Compound & Symmetry & Functional & EFG tensor eigenvalue Vzz for Al [×10²¹ V/m²] & EFG asymmetry parameter η at the Al site & Absolute value of the nuclear quadrupole coupling constant of aluminum [MHz] & Frequency of the uppermost Al NQR line [MHz] & EFG tensor eigenvalue Vzz for Sn [×10²¹ V/m²] & EFG asymmetry parameter η at the Sn site \\
\hline
Au7Al2Sn2 & P-1 & DFT-r2SCAN & 1.90 & 0.31 & 6.75 & 1.99 & 6.17 & 0.86 \\